Calculated properties

Formula & Space group & Theory & Result \\
\hline
Sr$_2$ReCdO$_6$ & No. 225 & SevenNet-l3i5 (machine-learned potential) & cell volume 575.5 Å³; number of atoms in the cell 40 \\
B2 YRh & No. 221 & PET-OMat (a learned potential that was trained on PBE), at its own relaxed structure and not DFT's & unit-cell volume (Z = 1) 40.42 Å³ \\
wurtzite AlSb & P63mc & CHGNet 0.3.0 (machine-learned potential) & cell volume (4 atoms) 119.9 Å³; volume per atom 29.97 Å³ \\
HfZr3Ti2N6 & Cm & PET-OMat-S (machine-learned potential) & conventional cell volume (24 atoms) 270.9 Å³; volume per atom 11.29 Å³ \\